{"formula": "ZrPtGe", "sg": "Pnma", "xc": "PET-MAD-S 1.6 (machine-learned potential)", "cell volume V [Å³]": 206.0, "number of atoms in the cell": 12, "volume per atom [Å³]": 17.17}
{"formula": "Nb₅Mn₄Ru", "sg": "P4/mmm", "xc": "SevenNet-0 (machine-learned potential)", "cell volume V (10 atoms) [Å³]": 147.4, "volume per atom [Å³]": 14.74}
{"formula": "Ta2RhRu", "sg": "P4/mmm", "xc": "PET-OMat-S (machine-learned potential)", "cell volume V [Å³]": 64.18, "number of formula units Z": 1, "volume per atom [Å³]": 16.05}
{"formula": "LaTi₂PdRh", "sg": "I4mm", "xc": "PBEsol", "cell volume V [Å³]": 197.4, "number of formula units Z": 2}
{"formula": "Ce₃Si₆N₁₁", "sg": "P4bm", "xc": "r2SCAN", "cell volume V [Å³]": 498.4, "number of atoms in the cell": 40, "volume per atom [Å³]": 12.46}
{"formula": "Al₂ScPd₃", "sg": "P4/mmm", "xc": "WC", "cell volume V [Å³]": 91.43, "number of formula units Z": 1}
{"formula": "MgIrLi₂", "sg": "I4/mmm", "xc": "mBEEF", "cell volume V [Å³]": 112.0, "number of atoms in the cell": 8}
{"formula": "Co₃IrAl₃Ga", "sg": "Pmmm", "xc": "PBEsol", "cell volume V [Å³]": 95.27, "number of formula units Z": 1}
{"formula": "BeSiS₃", "sg": "C222", "xc": "r²SCAN+rVV10", "cell volume V (Z = 4) [Å³]": 353.4}
{"formula": "ZrSi₂O₆", "sg": "C2/c", "xc": "r²SCANh", "cell volume V (Z = 4) [Å³]": 459.4, "volume per atom [Å³]": 12.76}
{"formula": "RuAuP", "sg": "F4̄3m", "xc": "MS1", "cell volume V [Å³]": 181.4, "number of atoms in the cell": 12}
{"formula": "LiSrHF2", "sg": "P4/mmm", "xc": "r2SCAN", "cell volume V [Å³]": 110.8, "number of atoms in the cell": 10}
{"formula": "Ba₄Pt₂ZnCuSb₄", "sg": "Imm2", "xc": "HSE06", "cell volume V [Å³]": 722.2, "number of formula units Z": 2}
{"formula": "Ba₂MgAu", "sg": "Amm2", "xc": "MACE-MPA-0 (machine-learned potential)", "cell volume V (Z = 2) [Å³]": 303.9, "volume per atom [Å³]": 37.99}
{"formula": "Cr6C5", "sg": "C2/m", "xc": "PET-OMat-S (machine-learned potential)", "cell volume V (22 atoms) [Å³]": 204.2, "volume per atom [Å³]": 9.280}
{"formula": "Fe₂Co₃Ni₃", "sg": "P4mm", "xc": "MEAM (force field)", "cell volume V [Å³]": 89.99, "number of formula units Z": 1, "volume per atom [Å³]": 11.25}
{"formula": "NbMoN", "sg": "P4/nmm", "xc": "r²SCAN+rVV10", "cell volume V (6 atoms) [Å³]": 74.03}
{"formula": "Zn5Se3STe", "sg": "Cm", "xc": "PBEsol", "cell volume V [Å³]": 454.0, "number of formula units Z": 2}
{"formula": "AlPSiS", "sg": "P3m1", "xc": "vdW-DF3-opt1", "cell volume V (Z = 1) [Å³]": 84.84}
{"formula": "AsF₅", "sg": "P6₃/mmc", "xc": "r²SCAN+rVV10", "cell volume V (12 atoms) [Å³]": 164.6}
{"formula": "ordered ScPtGe₀.₅Si₁.₅", "sg": "Cm", "xc": "r2SCAN", "cell volume V [Å³]": 261.3, "number of atoms in the cell": 16}
{"formula": "B2 TiIr", "xc": "r2SCAN", "cell volume V [Å³]": 29.96, "number of formula units Z": 1}
{"formula": "Ga₅C₄", "sg": "C2", "xc": "r2SCAN", "cell volume V [Å³]": 1624, "number of formula units Z": 12}
{"formula": "Hf2Mo", "sg": "I4/mmm", "xc": "LDA", "cell volume V (Z = 2) [Å³]": 111.0}
{"formula": "MoPdGe", "sg": "P6̄2m", "xc": "PET-OMAD-S (machine-learned potential)", "cell volume V (Z = 3) [Å³]": 133.6}
{"formula": "Ru₇Cu", "sg": "P4/mmm", "xc": "GFN1-xTB (tight binding)", "remark": "doubtful: it relaxed to a cell whose proportions differ from the given one's by over 8%", "cell volume V (8 atoms) [Å³]": 117.9, "volume per atom [Å³]": 14.73}
{"formula": "L12 Cu₃Pt", "xc": "PBEsol", "cell volume V [Å³]": 49.69, "number of formula units Z": 1, "volume per atom [Å³]": 12.42}
{"formula": "NaBeP", "sg": "P4/nmm", "xc": "r2SCAN", "cell volume V [Å³]": 94.26, "number of atoms in the cell": 6}
{"formula": "GeSi₃", "sg": "P4̄m2", "xc": "GFN1-xTB (tight binding)", "cell volume V [Å³]": 90.23, "number of formula units Z": 1, "volume per atom [Å³]": 22.56}
{"formula": "3R-MoS₂", "xc": "GFN1-xTB (tight binding)", "remark": "doubtful: it relaxed to a cell whose proportions differ from the given one's by over 8%", "cell volume V (hexagonal axes) [Å³]": 160.1, "number of atoms in the cell": 9}
{"formula": "MgCoNi", "sg": "Amm2", "xc": "r2SCAN", "cell volume V (24 atoms) [Å³]": 312.5}
{"formula": "ordered Cd₀.₅Zn₀.₅S₀.₅Se₀.₅", "sg": "P6₃mc", "xc": "PBEsol", "cell volume V (8 atoms) [Å³]": 187.5, "volume per atom [Å³]": 23.44}